AM05 gives Nb1 O8 Ti1 V2 (Pm, No. 6) (remark: another spin order may be lower) a total spin moment of 2.87 μB/formula unit.

r²SCAN gives F5 H1 Li1 P1 (P4/n, No. 85) a magnetic moment of 0.00 μB/formula unit.

r2SCAN+D3(BJ)-ATM gives Au2 Mg1 Si2 Ti1 (P-6m2, No. 187) a magnetic moment of 0.25 μB/formula unit.

r²SCAN gives B4 Fe3 Mo1 (Pm, No. 6) a net moment per formula unit of 7.02 μB.

PBEsol gives C3 Cr4 N1 (Pm-3m, No. 221) (remark: not the ground state) a total spin moment per formula unit of 5.00 μB.

r2SCAN+rVV10 predicts that K2 Na1 S3 (Amm2, No. 38) has a total spin moment per formula unit of 0.00 μB.

r2SCAN+U gives BeCr2O4 (beryllium chromite) (Fd-3m, No. 227) a total spin moment of 0.00 μB/formula unit.

r²SCAN predicts that ScIr3Sn2 (P6/mmm) has a total magnetic moment of 0.00 μB/formula unit.

LAK gives BiFeO3 (bismuth ferrite) (R3c, No. 161) (remark: not the ground state) a magnetic moment per formula unit of 5.0 μB.

r²SCAN predicts that As6 Mn1 Ru1 (C2/m, No. 12) has a total spin moment of 3.01 μB/formula unit.

r²SCAN gives Ba3 Cr1 O9 Ta2 (P-3m1, No. 164) (remark: another spin order may be lower) a magnetic moment of 2.00 μB/formula unit.

r²SCAN predicts that Co1 Fe1 Ti1 Zn1 (Pmmm, No. 47) has a total magnetic moment per formula unit of 0.00 μB.

HSE06 gives Ni7Ga (I4/mmm) (remark: another spin order may be lower) a net magnetic moment per formula unit of 5.16 μB.

r2SCAN+rVV10 predicts that C4 F1 Si4 (P-3m1, No. 164) has a magnetic moment of 0.00 μB per formula unit.

r2SCAN+rVV10 gives Se5 Ti2 (P-3m1, No. 164) a total spin moment of 0.00 μB/formula unit.

HSE06 gives B1 C2 Na1 O6 (C2, No. 5) a magnetic moment of 0.00 μB/formula unit.